MgLaPd2 in R-3m, No. 166
functional: r2SCAN-L
conventional cell volume (hexagonal axes): 263.1 Å³
number of formula units Z: 3

BaAu2GaSi in P4/nmm
functional: MACE-MPA-0 (machine-learned potential)
conventional cell volume: 227.6 Å³
number of atoms in the cell: 10

WMo3Se8 in Pm, No. 6
functional: DFT (LDA)
conventional cell volume: 240.2 Å³
number of formula units Z: 1
volume per atom: 20.02 Å³

C2H6IN in Pbca, No. 61
functional: r2SCAN+D3(BJ)-ATM
conventional cell volume: 999.3 Å³
number of formula units Z: 8

La3Rh2ZnGa2 in Imm2
functional: PET-OMat-S (machine-learned potential)
conventional cell volume (Z = 4): 755.7 Å³

ordered Zn0.5Cd1.5As2O7 in P1, No. 1
functional: DFT-PBEsol
conventional cell volume (22 atoms): 292.3 Å³
volume per atom: 13.28 Å³

GdPd7B in F-43m, No. 216
functional: DFT-r2SCAN
conventional cell volume: 548.6 Å³
number of formula units Z: 4

ullmannite-type IrSbSe
functional: r2SCAN+rVV10
conventional cell volume: 239.2 Å³
number of atoms in the cell: 12
volume per atom: 19.93 Å³

In3P2As in P3m1, No. 156
functional: MS2
conventional cell volume (Z = 1): 158.8 Å³
volume per atom: 26.47 Å³

MnNiCu2Al4 in R-3m
functional: DFT-r2SCAN
conventional cell volume (hexagonal axes, Z = 3): 356.9 Å³
volume per atom: 14.87 Å³

Ag3Cd in Pm-3m, No. 221
functional: DFT-r2SCAN
conventional cell volume: 71.93 Å³
number of formula units Z: 1
volume per atom: 17.98 Å³

Ta2WB5 in Amm2
functional: DFT-PBE
conventional cell volume (16 atoms): 157.4 Å³
volume per atom: 9.840 Å³